DFT results

When Ba4LaNb3O12 (Fmm2, #42) is calculated with DFT-HSE06, the max. abs. magnetic moment per Nb atom (within atomic spheres) is 0.39 Bohr magnetons.
When an O_i center in B6O13Zn4 (I-43m, #217) is calculated with DFT-HSE06, the (+/0) CTL above the VBM is 0.55 eV, the (+/0) CTL below the CBM is 4.93 eV, the (0/-) CTL above the VBM is 3.55 eV, the (0/-) CTL below the CBM is 1.93 eV, the (-/2-) CTL above the VBM is 4.14 eV and the (-/2-) CTL below the CBM is 1.34 eV.
We ran DFT-r2SCAN on Fe2Ge2Mn2TaV (P-4m2, #115) and found that its avg. Bader charge (Ta) is 0.78 e, its avg. Bader charge (V) is 0.80 e, its avg. Bader charge (Mn) is 0.21 e, its avg. Bader charge (Fe) is -0.12 e and its avg. Bader charge (Ge) is -0.89 e.
When Ga2Sb4Sr3 (C2/c, #15) is calculated with r2SCAN+rVV10, the hole effective mass at 20° from the normal to the ab plane is 0.14 m0, the mh at 20° to [100] is 0.44 m0 and the b-axis hole effective mass is 0.45 m0.
We ran r2SCAN+U on Cl6PuRb2Tl (P21/c, #14) and found that its total magnetic moment per atom is 0.5 μB/atom.
When CuPa2S6Tl2 (C2/m, #12) is calculated with r2SCAN+rVV10, the E_form is -1.2 eV atom⁻¹.
When Cd2SbBr2 (P21) is calculated with r2SCAN+D4, the crystallographic density Dx is 5.33 g/cm³ and the formation energy ΔEcp relative to the most competing phases is 10 meV atom⁻¹.
When EuGeLi2Se4 (I-42m, #121) is calculated with DFT-r2SCAN, the second-order elastic constant C11 is 74.2 GPa, the second-order elastic constant C12 is 23.0 GPa, the second-order elastic constant C13 is 25.9 GPa, the second-order elastic constant C33 is 48.4 GPa, the second-order elastic constant C44 is 22.5 GPa and the second-order elastic constant C66 is 23.5 GPa.
When the (001) ordered PbS0.5Te0.5 surface (C2/m, #12) (d_slab = 7.2 Å) is calculated with HISS, the surface ionisation energy is 4.4 eV.
When CuIr4 (R-3m, #166) is calculated with DFT-r2SCAN, the total magnetic moment per atom is 0.0 μB/atom.
When Ce4ThO10 (I4/m) is calculated with DFT-HSE06, the calculated min. direct gap is 3.54 eV, the calculated electronic band gap Eg with SOC included is 3.41 eV and the calculated direct gap Eg,dir with spin-orbit coupling included is 3.41 eV.
We ran SevenNet-l3i5 (machine-learned potential) on Mn3Co4Ge (P4/mmm) (remark: doubtful: it relaxed to a cell whose proportions differ from the given one's by over 8%; without LO-TO splitting) and found that its highest optical phonon frequency at Γ is 269 cm^-1.